DFT (r2SCAN) run on W7Mo in Im-3m finished: equilibrium volume at 300 K = 15.96 A^3/atom, theoretical density at a temperature of 300 K = 17.98 g/cm^3, bulk modulus without zero-point or thermal effects = 314 GPa, K(T = 0 K) = 312 GPa, K(T = 300 K) = 309 GPa, Cp(300 K) = 192.8 J/(mol K)
r²SCAN+rVV10 run on orthorhombic BaIn2Te4 in Cccm finished: vibrational entropy S_vib at T = 50 K = 72.8 J/(mol K), vibrational entropy S_vib at T = 100 K = 158.2 J/(mol K), vibrational entropy S_vib at T = 200 K = 267.4 J/(mol K), vibrational entropy S_vib at T = 298 K = 334.6 J/(mol K), vibrational entropy S_vib at T = 600 K = 455.0 J/(mol K), vibrational entropy S_vib at T = 1000 K = 543.9 J/(mol K)
DFT (r2SCAN) run on Y4ZrRh5 in P4/mmm finished: E_above_hull = 7 meV atom⁻¹, energy of cohesion = 5.80 eV per atom, DOS at EF = 0.51 per eV per atom, bare Sommerfeld coefficient = 12.1 mJ/(mol K²), calculated density = 8.18 g/cm^3
r²SCAN, harmonic, at constant volume run on orthorhombic Ta7Re4B4 in Immm finished: molar heat capacity at constant volume at 298 K (harmonic, r²SCAN) = 312 J/(mol K)